| compound | space group | system | theory | remark | intragranular κ_lat along the a axis (grain size 100 nm) [W/m-K] | κL along b in a single 100 nm grain [W/m-K] | intragranular κ_lat along the c axis (grain size 100 nm) [W/m-K] |
|---|---|---|---|---|---|---|---|
| ordered Cd0.8Zn0.2Te | R3m, No. 160 | for T = 300 K | r2SCAN+rVV10 | - | 2.1 | 2.1 | 1.6 |
| ordered Mg0.5Cd0.5Te | Cm, No. 8 | for T = 300 K | r2SCAN+rVV10 | - | 1.7 | 2.5 | 1.9 |
| Ba3Te2S | P-3m1, No. 164 | for T = 300 K | r2SCAN+rVV10 | - | 2.3 | 2.3 | 2.5 |
| CaMgSi | Pnma | at 300 K | r2SCAN meta-GGA | - | 4.2 | 4.3 | 4.1 |
| AgB3O5 | Pna21, No. 33 | for T = 600 K | r2SCAN meta-GGA | - | 1.9 | 1.8 | 1.9 |
| NaY(PO4)F | C2/m, No. 12 | for T = 300 K | r2SCAN meta-GGA | - | 1.9 | 1.5 | 1.8 |
| La2Ta2O7F2 | C2/m, No. 12 | for T = 300 K | r2SCAN meta-GGA | - | 2.9 | 7.4 | 3.1 |
| CuBO2 | I-42d, No. 122 | for T = 600 K | r2SCAN meta-GGA | - | 2.8 | 2.8 | 3.4 |
| V2C | Pbcn | at 600 K | r2SCAN meta-GGA | metallic, and in good metals electrons carry most of the heat; by r2SCAN, their part is 15 W/(m K) at 300 K; the lattice part leaves out scattering by electrons, so may be too high | 16 | 13 | 18 |
| Y3MnO6 | Cmc21, No. 36 | for T = 300 K | r2SCAN+U | - | 2.2 | 2.0 | 2.9 |
| MgScInS4 | Imma, No. 74 | for T = 600 K | r2SCAN meta-GGA | - | 2.5 | 2.7 | 2.4 |
| Ba2OBr2 | Ibam, No. 72 | for T = 300 K | r2SCAN+rVV10 | - | 0.81 | 0.59 | 1.5 |